{"formula": "MgAl₄Te₇", "sg": "C2, No. 5", "xc": "HSEsol", "unit cell volume [Å³]": 751.7, "number of formula units Z": 2, "volume per atom [Å³]": 31.32}
{"formula": "chalcopyrite cadmium silicon arsenide", "xc": "HSE06", "unit cell volume (Z = 4) [Å³]": 383.4, "volume per atom [Å³]": 23.96}
{"formula": "antimony trioxide (Sb₂O₃)", "sg": "Pnma, No. 62", "xc": "r2SCAN+rVV10", "unit cell volume (20 atoms) [Å³]": 345.0}
{"formula": "TiW", "sg": "P4/nmm, No. 129", "xc": "HSE12s", "unit cell volume (4 atoms) [Å³]": 65.12, "volume per atom [Å³]": 16.28}
{"formula": "LiRaCl₃", "sg": "P4/mbm, No. 127", "xc": "r2SCAN", "unit cell volume (Z = 2) [Å³]": 242.8}
{"formula": "LaInSiGe", "sg": "P3m1", "xc": "LDA", "unit cell volume [Å³]": 184.3, "number of formula units Z": 2}
{"formula": "Ga₂AlAs₂Sb₅", "sg": "R3m, No. 160", "xc": "r2SCAN", "unit cell volume (hexagonal axes) [Å³]": 901.3, "number of atoms in the cell": 30}
{"formula": "AgCuIn2", "sg": "P-6m2", "xc": "WC", "unit cell volume (4 atoms) [Å³]": 75.15}
{"formula": "K₂NbO₃(OH)", "sg": "Fdd2, No. 43", "xc": "r2SCAN", "unit cell volume (Z = 16) [Å³]": 1696}
{"formula": "SnCdSeTe", "sg": "Pmm2, No. 25", "xc": "PBEsol", "unit cell volume (Z = 1) [Å³]": 110.6}
{"formula": "Li₂BaSnSe₄", "sg": "I4̄2m, No. 121", "xc": "r2SCAN+rVV10", "unit cell volume [Å³]": 428.2, "number of formula units Z": 2}
{"formula": "MoMg6", "sg": "Fm-3m", "xc": "r2SCAN", "unit cell volume (28 atoms) [Å³]": 614.2}
{"formula": "SrRhGe2", "sg": "Cmcm", "xc": "r2SCAN", "unit cell volume [Å³]": 338.1, "number of formula units Z": 4, "volume per atom [Å³]": 21.13}
{"formula": "Li₂Mg₂TeO₆", "sg": "C2/m, No. 12", "xc": "r2SCAN", "unit cell volume (Z = 2) [Å³]": 229.2, "volume per atom [Å³]": 10.42}
{"formula": "Y₁₆Pt₇Ge₈", "sg": "Pm, No. 6", "xc": "r2SCAN", "unit cell volume [Å³]": 730.1, "number of atoms in the cell": 31}
{"formula": "HfSnO₄", "sg": "R3̄m, No. 166", "xc": "PBE", "unit cell volume (hexagonal axes) [Å³]": 203.8, "number of formula units Z": 3}
{"formula": "ordered In₀.₅Ga₀.₅P₀.₅As₀.₅", "sg": "Pmm2, No. 25", "xc": "PET-OMAD-S+D3(BJ) (machine-learned potential)", "unit cell volume [Å³]": 93.13, "number of atoms in the cell": 4}
{"formula": "CoAl₄", "sg": "I4/m, No. 87", "xc": "MACE-MPA-0 (machine-learned potential)", "unit cell volume (10 atoms) [Å³]": 140.2}
{"formula": "proustite silver thioarsenite", "xc": "r2SCAN", "unit cell volume (hexagonal axes) [Å³]": 911.8, "number of atoms in the cell": 42}
{"formula": "NbRuCo₂", "sg": "I4/mmm, No. 139", "xc": "PBEsol", "unit cell volume [Å³]": 99.97, "number of atoms in the cell": 8}
{"formula": "BaCd₂Sb", "sg": "P4mm, No. 99", "xc": "HSE06", "unit cell volume (Z = 1) [Å³]": 133.2}
{"formula": "BaCu2P2", "sg": "I4/mmm", "xc": "PBEsol", "unit cell volume [Å³]": 186.2, "number of atoms in the cell": 10}
{"formula": "germanium disulfide (GeS₂)", "sg": "I4̄2d, No. 122", "xc": "HSE06", "unit cell volume (12 atoms) [Å³]": 295.0}
{"formula": "Sb5O7I", "sg": "P-62c", "xc": "r2SCAN+rVV10", "unit cell volume (26 atoms) [Å³]": 501.0, "volume per atom [Å³]": 19.27}
{"formula": "TeSe", "sg": "C2/m", "xc": "r2SCAN+rVV10", "unit cell volume (Z = 4) [Å³]": 216.7}
{"formula": "Cs₂RbPuO₅", "sg": "Immm, No. 71", "xc": "r2SCAN+U", "unit cell volume (18 atoms) [Å³]": 383.2, "volume per atom [Å³]": 21.29}
{"formula": "Ni₃Pt", "sg": "P6₃/mmc, No. 194", "xc": "r2SCAN", "unit cell volume (8 atoms) [Å³]": 95.60, "volume per atom [Å³]": 11.95}
{"formula": "AsSBr", "sg": "P21/m", "xc": "rVV10", "unit cell volume [Å³]": 155.4, "number of atoms in the cell": 6}
{"formula": "Cd₃STe₂", "sg": "P3m1, No. 156", "xc": "GAM", "unit cell volume (12 atoms) [Å³]": 414.1}
{"formula": "Fe6Ni8AlGa", "sg": "Cmmm", "xc": "PBEsol", "unit cell volume [Å³]": 351.2, "number of atoms in the cell": 32}
{"formula": "Zr5RuFe4", "sg": "P4/mmm", "xc": "r2SCAN", "remark": "doubtful", "unit cell volume [Å³]": 167.7, "number of formula units Z": 1, "volume per atom [Å³]": 16.77}
{"formula": "Mg6As3P", "sg": "R-3m", "xc": "PBEsol", "unit cell volume (hexagonal axes, 30 atoms) [Å³]": 686.4}